quartz-type GeO₂, vacancy-Al pair (VO–AlGe) by HSE06 (remark: a lower state of Al_Ge–v_O(+2) may be missing) -> net spin moment (charge +2) 1 μB
Sr2Pd3Au in R-3m by r²SCAN -> electrons per atom (filled shells, Pd 4d) 9.6, band centre from the Fermi level (filled shells, Pd 4d) -2.60 eV, electrons per atom (filled shells, Au 5d) 9.7, band centre from the Fermi level (filled shells, Au 5d) -4.78 eV
KBaPS4 in Pnma by r2SCAN+rVV10 -> mean Bader basin volume (K) 22.8 Å³, mean Bader basin volume (Ba) 25.9 Å³, mean Bader basin volume (P) 9.8 Å³, mean Bader basin volume (S) 32.7 Å³
Cs2CdGeSe4 in C2/c, temperature: 300 by Boltzmann equation in r2SCAN+rVV10 -> mean lattice thermal conductivity at 300 K by the Boltzmann equation in r2SCAN 0.30 W/(m K), lattice thermal conductivity in its worst direction at 300 K by the Boltzmann equation in r2SCAN 0.24 W/(m K), ratio of the best direction's lattice thermal conductivity to the worst's at 300 K by the Boltzmann equation in r2SCAN 1.39, mean width of the phonons, as a share of their frequency, in r2SCAN with dispersion forces at 300 K 4.9 %, share of the lattice thermal conductivity that is tunnelling between modes in r2SCAN with dispersion forces at 300 K 42 %
Al3 Ca2 Ga1 Ir2 in Cm by r²SCAN -> permittivity at 633 nm (ε1) -9.1, permittivity at 633 nm (ε2) 11
rhombohedral ScF₃ in R3̄c by r²SCAN -> electron mass (in the ab plane) 1.9 m_e, electron mass (along c) 1.9 m_e
Hf1 Pd1 Rh2 in P4/mmm by r²SCAN -> field gradient Vzz (Pd) -4.30 ×10²¹ V/m², field gradient's asymmetry (Pd) 0.00, quadrupole coupling size (Pd) 68.7 MHz, highest NQR line (Pd) 20.6 MHz
CdZn3Te4 in R3m by LDA -> volume 28.8 Å³/atom
K3 Pa1 Pb2 S6 in C2/m by r2SCAN+rVV10 shifted to the HSE06 gap -> refractive index at 589 nm (perpendicular to the ab plane) 2.31, refractive index at 589 nm (along b) 2.59, refractive index at 589 nm (along a) 2.60
Ag6 O7 Si2 in P2₁ by r²SCAN -> electron mass (along b) 0.52 m_e, electron mass (at 18° from the normal to the ab plane) 0.53 m_e, electron mass (at 18° from a) 0.80 m_e
Sc2PdGe in Fm-3m by r²SCAN -> electrons per atom (filled shells, Ge 4p) 3.4, band centre from the Fermi level (filled shells, Ge 4p) -3.11 eV
Bi1 Hf1 Te1, two-dimensional crystal, two layers, parallel, Te over Te by SG4 (remark: doubtful) -> work function 4.52 eV